Computed values

[r²SCAN+rVV10] IrRhBa2 (R3m, No. 160): Fermi-level DOS projected onto Ba 5d orbitals (per eV per Ba atom) = 0.37, Fermi-level DOS projected onto Rh 4d orbitals (per eV per Rh atom) = 0.99, Fermi-level DOS projected onto Ir 5d orbitals (per eV per Ir atom) = 1.05
[r²SCAN] Li5CmO5 (C2/m, No. 12): Fermi-level density of states projected onto Cm 6d orbitals (eV⁻¹ per Cm atom) = 0.009, Fermi-level density of states projected onto Cm 5f orbitals (eV⁻¹ per Cm atom) = 1.30, Fermi-level DOS projected onto O 2p orbitals (per eV per O atom) = 0.32
[r²SCAN] Sn4Ir3NiCa2 (P-4m2, No. 115): Fermi-level DOS projected onto Ca 3d orbitals (per eV per Ca atom) = 0.40, Fermi-level DOS projected onto Ni 3d orbitals (per eV per Ni atom) = 0.58, Fermi-level DOS projected onto Ir 5d orbitals (per eV per Ir atom) = 0.62, Fermi-level DOS projected onto Sn 5s orbitals (per eV per Sn atom) = 0.050, Fermi-level DOS projected onto Sn 5p orbitals (per eV per Sn atom) = 0.45
[r²SCAN] Ga3V4Nb2C3 (C2/c, No. 15): Fermi-level DOS projected onto Nb 4d orbitals (per eV per Nb atom) = 0.66, Fermi-level DOS projected onto V 3d orbitals (per eV per V atom) = 1.12, Fermi-level DOS projected onto Ga 4s orbitals (per eV per Ga atom) = 0.010, Fermi-level DOS projected onto Ga 4p orbitals (per eV per Ga atom) = 0.15, Fermi-level DOS projected onto C 2p orbitals (per eV per C atom) = 0.055
[r²SCAN] RePuB2 (Pnma, No. 62): Fermi-level DOS projected onto Pu 6d orbitals (per eV per Pu atom) = 0.30, Fermi-level DOS projected onto Pu 5f orbitals (per eV per Pu atom) = 1.78, Fermi-level DOS projected onto Re 5d orbitals (per eV per Re atom) = 0.60, Fermi-level DOS projected onto B 2p orbitals (per eV per B atom) = 0.12
[r²SCAN+rVV10] Ce3NaRb4Se8 (R-3m, No. 166): Fermi-level DOS projected onto Ce 5d orbitals (per eV per Ce atom) = 0.005, Fermi-level DOS projected onto Ce 4f orbitals (per eV per Ce atom) = 4.91, Fermi-level DOS projected onto Se 4p orbitals (per eV per Se atom) = 0.004
[r²SCAN] AlCu5P (P4/mmm, No. 123): Fermi-level DOS projected onto Cu 3d orbitals (per eV per Cu atom) = 0.12, Fermi-level DOS projected onto Al 3p orbitals (per eV per Al atom) = 0.44, Fermi-level DOS projected onto P 3p orbitals (per eV per P atom) = 0.46
[r²SCAN] Co2TiMg3 (Fd-3m, No. 227): Fermi-level DOS projected onto Ti 3d orbitals (per eV per Ti atom) = 0.70, Fermi-level DOS projected onto Co 3d orbitals (per eV per Co atom) = 0.54
[r²SCAN] BaLaZn10 (Pmmm): Fermi-level DOS projected onto Ba 5d orbitals (per eV per Ba atom) = 0.74, Fermi-level DOS projected onto La 5d orbitals (per eV per La atom) = 0.87, Fermi-level DOS projected onto La 4f orbitals (per eV per La atom) = 0.11, Fermi-level DOS projected onto Zn 3d orbitals (per eV per Zn atom) = 0.006
[r²SCAN+rVV10] AgLa4Te3 (P2/c, No. 13): Fermi-level DOS projected onto Ag 4d orbitals (per eV per Ag atom) = 0.049, Fermi-level DOS projected onto La 5d orbitals (per eV per La atom) = 1.20, Fermi-level DOS projected onto La 4f orbitals (per eV per La atom) = 0.15, Fermi-level DOS projected onto Te 5s orbitals (per eV per Te atom) = 0.008, Fermi-level DOS projected onto Te 5p orbitals (per eV per Te atom) = 0.086
[r²SCAN] Cu8Rb3Se6 (C2/m, No. 12): Fermi-level DOS projected onto Cu 3d orbitals (per eV per Cu atom) = 0.29, Fermi-level DOS projected onto Se 4p orbitals (per eV per Se atom) = 0.49
[r²SCAN+rVV10] Y5Sb4Te (I4/m, No. 87): Fermi-level DOS projected onto Y 4d orbitals (per eV per Y atom) = 0.34, Fermi-level DOS projected onto Sb 5s orbitals (per eV per Sb atom) = 0.002, Fermi-level DOS projected onto Sb 5p orbitals (per eV per Sb atom) = 0.066, Fermi-level DOS projected onto Te 5s orbitals (per eV per Te atom) = 0.002, Fermi-level DOS projected onto Te 5p orbitals (per eV per Te atom) = 0.043
[r²SCAN] PdRhZrMg (F-43m, No. 216): Fermi-level DOS projected onto Zr 4d orbitals (per eV per Zr atom) = 0.77, Fermi-level DOS projected onto Rh 4d orbitals (per eV per Rh atom) = 0.45, Fermi-level DOS projected onto Pd 4d orbitals (per eV per Pd atom) = 0.28
[r²SCAN] Zn5Cu2Ni5 (C2/m, No. 12): Fermi-level DOS projected onto Ni 3d orbitals (per eV per Ni atom) = 0.58, Fermi-level DOS projected onto Cu 3d orbitals (per eV per Cu atom) = 0.093, Fermi-level DOS projected onto Zn 3d orbitals (per eV per Zn atom) = 0.010
[r²SCAN] Al2Co3Y (P6/mmm, No. 191): Fermi-level DOS projected onto Y 4d orbitals (per eV per Y atom) = 0.36, Fermi-level DOS projected onto Co 3d orbitals (per eV per Co atom) = 0.65, Fermi-level DOS projected onto Al 3p orbitals (per eV per Al atom) = 0.22
[r²SCAN] Rh3La3Te4 (I-43d, No. 220): Fermi-level DOS projected onto La 5d orbitals (per eV per La atom) = 1.05, Fermi-level DOS projected onto La 4f orbitals (per eV per La atom) = 0.16, Fermi-level DOS projected onto Rh 4d orbitals (per eV per Rh atom) = 1.84, Fermi-level DOS projected onto Te 5s orbitals (per eV per Te atom) = 0.023, Fermi-level DOS projected onto Te 5p orbitals (per eV per Te atom) = 1.01
[r²SCAN] MgNb2Ni9 (P4/mmm): Fermi-level DOS projected onto Nb 4d orbitals (per eV per Nb atom) = 0.45, Fermi-level DOS projected onto Ni 3d orbitals (per eV per Ni atom) = 0.12
[r²SCAN] Pt2Mg4GeSi (P-6m2, No. 187): Fermi-level DOS projected onto Pt 5d orbitals (per eV per Pt atom) = 0.13, Fermi-level DOS projected onto Ge 4s orbitals (per eV per Ge atom) = 0.044, Fermi-level DOS projected onto Ge 4p orbitals (per eV per Ge atom) = 0.33, Fermi-level DOS projected onto Si 3p orbitals (per eV per Si atom) = 0.36
[r²SCAN] MgY2La (P4/mmm, No. 123): Fermi-level DOS projected onto La 5d orbitals (per eV per La atom) = 0.74, Fermi-level DOS projected onto La 4f orbitals (per eV per La atom) = 0.078, Fermi-level DOS projected onto Y 4d orbitals (per eV per Y atom) = 0.90
[r²SCAN] ordered W0.5Mo0.5Ge2 (P4/mmm, No. 123): Fermi-level DOS projected onto W 5d orbitals (per eV per W atom) = 0.30, Fermi-level DOS projected onto Mo 4d orbitals (per eV per Mo atom) = 0.40, Fermi-level DOS projected onto Ge 4s orbitals (per eV per Ge atom) = 0.019, Fermi-level DOS projected onto Ge 4p orbitals (per eV per Ge atom) = 0.052
[r²SCAN] PtPd2LaP (P4/nmm, No. 129): Fermi-level DOS projected onto La 5d orbitals (per eV per La atom) = 0.40, Fermi-level DOS projected onto La 4f orbitals (per eV per La atom) = 0.044, Fermi-level DOS projected onto Pd 4d orbitals (per eV per Pd atom) = 0.30, Fermi-level DOS projected onto Pt 5d orbitals (per eV per Pt atom) = 0.19, Fermi-level DOS projected onto P 3p orbitals (per eV per P atom) = 0.34
[r²SCAN] ZnPd8Ti2 (C2/m, No. 12): Fermi-level DOS projected onto Ti 3d orbitals (per eV per Ti atom) = 1.20, Fermi-level DOS projected onto Pd 4d orbitals (per eV per Pd atom) = 0.26, Fermi-level DOS projected onto Zn 3d orbitals (per eV per Zn atom) = 0.009
[r²SCAN] Zn3Mg4 (P6/mmm, No. 191): Fermi-level DOS projected onto Zn 3d orbitals (per eV per Zn atom) = 0.007
[r²SCAN] AlAu2Cu2MgSc2 (P-4m2, No. 115): Fermi-level DOS projected onto Sc 3d orbitals (per eV per Sc atom) = 0.99, Fermi-level DOS projected onto Cu 3d orbitals (per eV per Cu atom) = 0.13, Fermi-level DOS projected onto Au 5d orbitals (per eV per Au atom) = 0.091, Fermi-level DOS projected onto Al 3p orbitals (per eV per Al atom) = 0.48
[r²SCAN] RhY3B7 (Cmcm, No. 63): Fermi-level DOS projected onto Y 4d orbitals (per eV per Y atom) = 0.41, Fermi-level DOS projected onto Rh 4d orbitals (per eV per Rh atom) = 0.44, Fermi-level DOS projected onto B 2p orbitals (per eV per B atom) = 0.090
[r²SCAN] Ir2La3Ca (Ibam, No. 72): Fermi-level DOS projected onto Ca 3d orbitals (per eV per Ca atom) = 0.32, Fermi-level DOS projected onto La 5d orbitals (per eV per La atom) = 0.79, Fermi-level DOS projected onto La 4f orbitals (per eV per La atom) = 0.049, Fermi-level DOS projected onto Ir 5d orbitals (per eV per Ir atom) = 0.11
[r²SCAN] Rh4HfCa2As3 (P-4m2, No. 115): Fermi-level DOS projected onto Ca 3d orbitals (per eV per Ca atom) = 0.24, Fermi-level DOS projected onto Hf 5d orbitals (per eV per Hf atom) = 0.61, Fermi-level DOS projected onto Rh 4d orbitals (per eV per Rh atom) = 0.35, Fermi-level DOS projected onto As 4s orbitals (per eV per As atom) = 0.028, Fermi-level DOS projected onto As 4p orbitals (per eV per As atom) = 0.27
[r²SCAN] TaRuOsAl (F-43m): Fermi-level DOS projected onto Ta 5d orbitals (per eV per Ta atom) = 0.038, Fermi-level DOS projected onto Ru 4d orbitals (per eV per Ru atom) = 0.014, Fermi-level DOS projected onto Os 5d orbitals (per eV per Os atom) = 0.012, Fermi-level DOS projected onto Al 3p orbitals (per eV per Al atom) = 0.001
[r²SCAN] GaIr6Fe5 (Cmmm, No. 65): Fermi-level DOS projected onto Fe 3d orbitals (per eV per Fe atom) = 0.26, Fermi-level DOS projected onto Ir 5d orbitals (per eV per Ir atom) = 0.25, Fermi-level DOS projected onto Ga 4s orbitals (per eV per Ga atom) = 0.004, Fermi-level DOS projected onto Ga 4p orbitals (per eV per Ga atom) = 0.018
[r²SCAN] Mg3HfZr3 (P63/m): Fermi-level DOS projected onto Hf 5d orbitals (per eV per Hf atom) = 1.06, Fermi-level DOS projected onto Zr 4d orbitals (per eV per Zr atom) = 0.96
[r²SCAN] RuGd2Li (Fm-3m, No. 225): Fermi-level DOS projected onto Gd 5d orbitals (per eV per Gd atom) = 0.57, Fermi-level DOS projected onto Gd 4f orbitals (per eV per Gd atom) = 0.011, Fermi-level DOS projected onto Ru 4d orbitals (per eV per Ru atom) = 0.32
[r²SCAN] ZnAu2Cu (I4/mmm, No. 139): Fermi-level DOS projected onto Cu 3d orbitals (per eV per Cu atom) = 0.10, Fermi-level DOS projected onto Au 5d orbitals (per eV per Au atom) = 0.067, Fermi-level DOS projected onto Zn 3d orbitals (per eV per Zn atom) = 0.006